Sr2YAsO6 (Fm-3m) by r2SCAN meta-GGA => cell volume (Z = 4) 519.2 Å³
Tl2O (R-3m) by DFT-LDA => cell volume (hexagonal axes, Z = 6) 388.2 Å³